Computed values

C12H20OS4 (space group P-1, No. 2) / r²SCAN+rVV10 / electron mass 5° off the [011] direction 1.9 m0 / electron mass 10° off the [01−1] direction 3.6 m0
Mg2Rh5AuB2 (space group P4/mbm, No. 127) / r²SCAN / hyperbolic bandwidth 0.00 eV / mean imaginary part of the interband dielectric function from 800 to 2500 nm 28
SrBrI (space group P4/nmm, No. 129) / GGA-PBEsol / lowest ω_opt(Γ) (< 0 if imaginary) 36.75 cm^-1 / relative permittivity εr (electronic contribution, averaged over directions) 4.271 / directionally averaged long-wavelength refractive index 2.067 / linear birefringence (e-ray index minus o-ray index) 0.009
Mg2Ga2Se5 (space group P-3m1, No. 164) / Boltzmann equation in r²SCAN+rVV10 / r2SCAN BTE coherent share of κ_lat at 300 K 2.23 % / max-to-min anisotropy ratio of the phonon thermal conductivity at 300 K from r²SCAN BTE calculations 7.53 / lattice thermal conductivity along the least conductive direction at 300 K (BTE, r2SCAN) 1.00 W/mK / mean ratio of phonon line width to phonon frequency at 300 K (DFT-BTE, r2SCAN) 2.05 % / r2SCAN orientation-averaged lattice thermal conductivity κ_lat at T = 300 K (dispersion included for layered and chain crystals) 5.33 W/mK